Computed values

rhombohedral InGaSe$_2$ (R3m) was studied in PET-OMAD-S+D3(BJ) (machine-learned potential), where its unit cell volume (hexagonal axes) equals 300.2 Å³ and its number of formula units Z equals 3.

L12 Co$_3$Al was studied in r2SCAN, where its unit cell volume (4 atoms) equals 46.14 Å³ and its volume per atom equals 11.54 Å³.

Within r2SCAN+rVV10, SrCF (C2/m) is found to have a unit cell volume (12 atoms) of 209.2 Å³.

Within PBEsol, orthorhombic FeVO$_4$ (Cmmm) is found to have a unit cell volume of 109.5 Å³ and a number of atoms in the cell of 12.

Ni(NH3)2I2 (P2/m) was studied in r2SCAN+rVV10, where its unit cell volume equals 153.1 Å³ and its number of atoms in the cell equals 11.

tetragonal B$_3$N$_2$As (I$\bar{4}$m2) was studied in PBE, where its unit cell volume (12 atoms) equals 99.47 Å³.

Within LDA, Rb5RhSeO2 (P4/mmm) is found to have a unit cell volume of 267.0 Å³, a number of atoms in the cell of 9 and a volume per atom of 29.67 Å³.

Within PET-OMat-S (machine-learned potential), trigonal Zr$_2$InSe$_3$ (P$\bar{3}$m1) is found to have a unit cell volume of 148.2 Å³, a number of formula units Z of 1 and a volume per atom of 24.69 Å³.